Task: estimate the r2SCAN+rVV10 result for rhombohedral Sb3As in R-3m.
Answer: electronic DOS at the Fermi energy 0.35 per eV per atom

Q: What does r2SCAN give for tetragonal La2H5 in I4_1/amd?
A: The electronic DOS at the Fermi energy is 0.17 per eV per atom.

Task: estimate the r2SCAN result for tetragonal KNi2S2 in I4/mmm.
Answer: electronic DOS at the Fermi energy 0.58 per eV per atom

Q: What does r2SCAN give for tetragonal CrFeRh4Ga2 in P4/mmm?
A: The electronic DOS at the Fermi energy is 0.24 per eV per atom.

Q: What does r2SCAN give for orthorhombic InSn5 in Cmmm?
A: The electronic DOS at the Fermi energy is 0.54 per eV per atom.

Q: What does r2SCAN give for orthorhombic Co2Ni in Pnma?
A: The electronic DOS at the Fermi energy is 0.84 per eV per atom.

Q: What does r2SCAN give for tetragonal YIrSn3 in I4mm?
A: The electronic DOS at the Fermi energy is 0.27 per eV per atom.

Q: What does r2SCAN give for tetragonal BaSrBiO4 in I4mm?
A: The electronic DOS at the Fermi energy is 0.10 per eV per atom.

Task: estimate the r2SCAN result for monoclinic Mg8Rh2Pd in C2/m.
Answer: electronic DOS at the Fermi energy 0.32 per eV per atom

Task: estimate the r2SCAN result for trigonal La2Pt4InSn in P-3m1.
Answer: electronic DOS at the Fermi energy 0.50 per eV per atom

Q: What does r2SCAN give for monoclinic Ni4Au2Si7 in C2/m?
A: The electronic DOS at the Fermi energy is 0.14 per eV per atom.

Q: What does r2SCAN give for A15 V3Pt in Pm-3n?
A: The electronic DOS at the Fermi energy is 1.03 per eV per atom.

Q: What does r2SCAN give for Nb4Sn2CN in P-3m1?
A: The electronic DOS at the Fermi energy is 0.42 per eV per atom.

Q: What does r2SCAN give for hexagonal LaMgCu in P-62m?
A: The electronic DOS at the Fermi energy is 0.90 per eV per atom.

Q: What does r2SCAN+rVV10 give for monoclinic BaBr3 in P2_1/m?
A: The electronic DOS at the Fermi energy is 0.11 per eV per atom.

Q: What does r2SCAN give for rhombohedral V6Mn7 in R-3m?
A: The electronic DOS at the Fermi energy is 0.76 per eV per atom.

Task: estimate the r2SCAN result for cubic Mg3Al in Pm-3m.
Answer: electronic DOS at the Fermi energy 0.37 per eV per atom

Task: estimate the r2SCAN result for tetragonal Mg4Pd5Cu in P4/mmm.
Answer: electronic DOS at the Fermi energy 0.29 per eV per atom

Task: estimate the r2SCAN result for tetragonal BaAg4Au8 in I4/mmm.
Answer: electronic DOS at the Fermi energy 0.20 per eV per atom

Task: estimate the r2SCAN+rVV10 result for monoclinic La3IrNSe in P2_1/m.
Answer: electronic DOS at the Fermi energy 0.47 per eV per atom

Q: What does r2SCAN give for BaPd2SnSb in P21/m?
A: The electronic DOS at the Fermi energy is 0.51 per eV per atom.

Task: estimate the r2SCAN result for RuIrGaSi in F-43m.
Answer: electronic DOS at the Fermi energy 0.14 per eV per atom

Task: estimate the r2SCAN result for Al2Ti5N3 in R-3m.
Answer: electronic DOS at the Fermi energy 0.53 per eV per atom

Q: What does r2SCAN give for monoclinic Na3Ag2Sn4 in C2/m?
A: The electronic DOS at the Fermi energy is 0.18 per eV per atom.

Task: estimate the r2SCAN result for NiCuSi in P63/mmc.
Answer: electronic DOS at the Fermi energy 0.23 per eV per atom

Q: What does r2SCAN give for Y12Ni6In in Im-3?
A: The electronic DOS at the Fermi energy is 0.89 per eV per atom.

Q: What does r2SCAN give for Zr4GaSn in P4/mcc?
A: The electronic DOS at the Fermi energy is 0.79 per eV per atom.

Task: estimate the r2SCAN result for trigonal BaSrPd2Ga2 in P-3m1.
Answer: electronic DOS at the Fermi energy 0.64 per eV per atom

Q: What does r2SCAN give for TaNiPt4 in Cmmm?
A: The electronic DOS at the Fermi energy is 0.68 per eV per atom.

Q: What does r2SCAN give for orthorhombic ZrNb2Ru in Immm?
A: The electronic DOS at the Fermi energy is 0.52 per eV per atom.

Q: What does r2SCAN give for BaPt4In6 in P-6m2?
A: The electronic DOS at the Fermi energy is 0.34 per eV per atom.

Q: What does r2SCAN give for orthorhombic CaIrIn3 in Pnma?
A: The electronic DOS at the Fermi energy is 0.49 per eV per atom.